Computed values

## CdBi2 in I4_122, No. 98, gallium-for-cadmium substitution, 1 out of 8
r2SCAN results
substitution energy E_sub: 0.25 eV

## HgZrPd in P4/nmm
PBEsol+DMFT results
computed electronic band gap: 0.00 eV

## GdC6N9 in Cmcm
r2SCAN results
Curie temperature: 0.25 K
T_MFA: 0.35 K
ΘCW: 0.35 K
magnon bandwidth: 0.063 meV
spin-wave stiffness: 0.15 meV Å²
A_exch: 0.00 pJ/m

## sulvanite-type copper tantalum telluride
r2SCAN+rVV10 results
mass density: 7.11 g/cc
E_hull (compound itself excluded from the hull): -72 meV/atom
cohesive energy (E_coh): 4.11 eV/atom

## TiZrS in Pnnm, No. 58, random-alloy phase
r2SCAN results
enthalpy of mixing: 44.4 meV/atom
regular-solution coefficient of the mixing energy: 0.267 eV per shared site
mass density: 5.66 g/cc
volume expansion relative to Vegard's rule: 1.1 %

## LaScS3 in Pnma
r2SCAN results
G-modulus: 41.2 GPa
Young's modulus E: 105 GPa
Poisson's ratio: 0.28
mass density: 4.29 g/cc
bulk modulus (K): 75.8 GPa
elastic anisotropy index Aᵁ: 0.67

## Ba3CaRh2O9 in P-3m1, No. 164
HSE06 results
computed smallest direct band-gap energy Eg,dir: 0.62 eV

## LiBeP in P4/nmm, No. 129
r2SCAN results
dNN(Be–P): 2.23 Å
dNN(Li–P): 2.58 Å